First-principles data

1. stannite-type HgCu2SiTe4, +1.6% [100] uniaxial strain, lateral dimensions fixed: HSE06 hybrid DFT calculated smallest direct gap 0.754 eV
2. arsenic trichloride [P212121]: r2SCAN meta-GGA r2SCAN gap without the coupling 4.13 eV
3. Sn3Sr [R-3m], (0001) facet, outermost layer Sr, subsurface 3 Sn: r2SCAN meta-GGA work function 3.30 eV
4. Sc4GeAs2Se [P2/m]: r2SCAN meta-GGA colour CIELAB (L*) 70, colour CIELAB (a*) 1, colour CIELAB (b*) 1, colour CIELAB (C*) 1